Task: estimate the r2SCAN result for the 193Ir Mössbauer resonance in GaIr2SbTa2 (No. 122).
Answer: isomer shift at Ir nuclei with respect to a metallic Ir absorber 1.32 mm/s

Q: What does r2SCAN give for the 193Ir Mössbauer resonance in CrHf2Ir (No. 225)?
A: The isomer shift at Ir nuclei with respect to a metallic Ir absorber is 1.59 mm/s and the electric quadrupole splitting at the iridium nucleus is 0.00 mm/s.

Q: What does r2SCAN give for the 193Ir Mössbauer spectrum of MgRh2Ir (Imm2)?
A: The isomer shift at Ir nuclei with respect to a metallic Ir absorber is 0.70 mm/s.

Q: What does r2SCAN give for the 193Ir Mössbauer resonance in IrLa3PdRhSn3 (No. 174)?
A: The isomer shift at Ir nuclei with respect to a metallic Ir absorber is 1.15 mm/s.

Q: What does r2SCAN give for the 193Ir Mössbauer spectrum of Na4CrIr3S8 (R-3m)?
A: The isomer shift at Ir nuclei with respect to a metallic Ir absorber is -0.94 mm/s.

Q: What does r2SCAN give for the 193Ir Mössbauer resonance in IrRh3Zn4 (No. 123)?
A: The isomer shift at Ir nuclei with respect to a metallic Ir absorber is -1.10 mm/s.

Q: What does r2SCAN give for the 193Ir Mössbauer resonance in AgIrO4 (No. 2)?
A: The isomer shift at Ir nuclei with respect to a metallic Ir absorber is 0.21 mm/s.

Task: estimate the r2SCAN result for the 193Ir Mössbauer resonance in AlCo2Ir2ZnZr2 (No. 115).
Answer: isomer shift at Ir nuclei with respect to a metallic Ir absorber 1.05 mm/s

Task: estimate the r2SCAN result for the 193Ir Mössbauer resonance in HfIrNi4 (No. 216).
Answer: isomer shift at Ir nuclei with respect to a metallic Ir absorber 0.38 mm/s and electric quadrupole splitting at the iridium nucleus 0.00 mm/s

Q: What does r2SCAN give for the 193Ir Mössbauer resonance in Cu8Ir (No. 139)?
A: The isomer shift at Ir nuclei with respect to a metallic Ir absorber is -0.15 mm/s.

Task: estimate the r2SCAN result for the 193Ir Mössbauer resonance in Al5IrSc6 (No. 65).
Answer: isomer shift at Ir nuclei with respect to a metallic Ir absorber 1.23 mm/s

Task: estimate the r2SCAN result for the 193Ir Mössbauer resonance in BIr2Mg2Sr (No. 123).
Answer: isomer shift at Ir nuclei with respect to a metallic Ir absorber 0.08 mm/s

Q: What does r2SCAN give for the 193Ir Mössbauer spectrum of La2Mg4CoIr (Amm2)?
A: The isomer shift at Ir nuclei with respect to a metallic Ir absorber is 1.82 mm/s.

Task: estimate the r2SCAN result for the 193Ir Mössbauer spectrum of ScNiIrSi2 (I-4m2).
Answer: isomer shift at Ir nuclei with respect to a metallic Ir absorber 0.41 mm/s

Task: estimate the r2SCAN result for the 193Ir Mössbauer resonance in Ir2NiY2 (No. 71).
Answer: isomer shift at Ir nuclei with respect to a metallic Ir absorber 1.83 mm/s

Q: What does r2SCAN give for the 193Ir Mössbauer resonance in In7Ir2Zr (No. 139)?
A: The isomer shift at Ir nuclei with respect to a metallic Ir absorber is -0.21 mm/s.

Q: What does r2SCAN give for the 193Ir Mössbauer spectrum of Ti3TaIr2 (P4/mmm)?
A: The isomer shift at Ir nuclei with respect to a metallic Ir absorber is 1.33 mm/s.

Task: estimate the r2SCAN result for the 193Ir Mössbauer resonance in Ir6La12Sn (No. 204).
Answer: isomer shift at Ir nuclei with respect to a metallic Ir absorber 2.65 mm/s

Q: What does r2SCAN give for the 193Ir Mössbauer spectrum of Cu2IrS4 (Imma)?
A: The isomer shift at Ir nuclei with respect to a metallic Ir absorber is -0.30 mm/s.

Q: What does r2SCAN give for the 193Ir Mössbauer resonance in Al6BaIr (No. 123)?
A: The isomer shift at Ir nuclei with respect to a metallic Ir absorber is 0.88 mm/s.

Task: estimate the r²SCAN+rVV10 result for the 193Ir Mössbauer spectrum of IrWTe4 (Cm).
Answer: isomer shift at Ir nuclei with respect to a metallic Ir absorber -0.69 mm/s

Task: estimate the r2SCAN result for the 193Ir Mössbauer resonance in GaGe2Hf3Ir3 (No. 189).
Answer: isomer shift at Ir nuclei with respect to a metallic Ir absorber -0.07 mm/s

Q: What does r2SCAN give for the 193Ir Mössbauer resonance in AgIrLa3 (No. 62)?
A: The isomer shift at Ir nuclei with respect to a metallic Ir absorber is 3.32 mm/s.

Task: estimate the r²SCAN+rVV10 result for the 193Ir Mössbauer resonance in CoIrTe4 (No. 10).
Answer: isomer shift at Ir nuclei with respect to a metallic Ir absorber -0.37 mm/s